- hexagonal W4AuGeC2 (P-6m2, #187): SevenNet-0 (machine-learned potential) isotropic shear modulus μ (Hill approximation) 56.84 GPa, polycrystalline Young's modulus (Hill) 156.5 GPa, C11 258.2 GPa, C12 150.0 GPa, C13 199.1 GPa, C33 349.5 GPa
- monoclinic MgHgZn2SeS3 (Cm, #8): GGA-PBEsol bulk modulus K 63 GPa
- tetragonal ZnInSb2 (I-42d, #122): r2SCAN+rVV10 density of states at the Fermi energy including spin-orbit interaction 0.51 per eV per atom
- monoclinic Mn(SeO3)2 (manganese(IV) selenite) (P2_1/c, #14): r2SCAN+U E_above_hull 0.0 meV/atom, calculated density 4.07 g/cm³
- rhombohedral MgHg3SeTe3 (R3m, #160): SG4 formation energy per atom -0.33 eV atom⁻¹
- trigonal BS (boron monosulfide) (P-3m1, #164): r2SCAN+rVV10 shifted to the HSE06 gap E_onset (direct absorption, α = 1/μm) 4.33 eV, calculated onset energy in excess of the band gap E_g 1.30 eV, E_onset (direct absorption, α = 10/μm) 4.69 eV, direct absorption coefficient at 589 nm 0.00 per μm, theoretical maximum power conversion efficiency of a 0.5 μm thick solar cell from direct absorption 0.0 %
- RbTlHfSe3 (P21/m): r2SCAN+rVV10 hafnium electric field gradient (V_zz) -5.06 ×10²¹ V/m², EFG asymmetry (Hf) 0.58, Hf quadrupolar coupling magnitude 412 MHz, highest pure quadrupole resonance frequency of hafnium 85.1 MHz
- amorphous Si74Zn20Ti6 oxide: r2SCAN with HSE06's shift (remark: a learned potential made the glass) calculated optical band gap E_g from the Tauc plot 4.762 eV, n at 633 nm 1.579